Computed values

crystal & functional & VBO (film relative to the substrate) [eV] & CBO (film relative to the substrate) [eV] \\
\hline
TlBiS₂(101̄4) [R3̄m] on top of NaBr(100) [Fm3̄m] & r²SCAN+rVV10 with HSE06 band edges & 2.51 & -2.43 \\